DFT results

When the lanthanum manganese iron silicide La2Mn3FeSi4 (No. 115) is calculated with r2SCAN meta-GGA, the cell volume (10 atoms) is 179.4 Å³.

We ran EAM (force field) on intermetallic Ni4AgCu (No. 38) and found that its unit cell volume (Z = 2) is 149.5 Å³ and its volume per atom is 12.46 Å³.

We ran r2SCAN meta-GGA on the lithium gold fluoride LiAuF5 (No. 2) and found that its unit cell volume is 192.8 Å³ and its number of atoms in the cell is 14.

We ran r2SCAN meta-GGA on Ni5Ir (P-62m) and found that its unit cell volume is 67.62 Å³ and its number of atoms in the cell is 6.